First-principles data

| Formula | Symmetry | System | Theory | Remark | Maximum zone-center phonon frequency (no LO-TO splitting) [cm^-1] |
|---|---|---|---|---|---|
| PtPdSi4 | P4/mmm | at 15 GPa | HISS | without LO-TO splitting | 486 |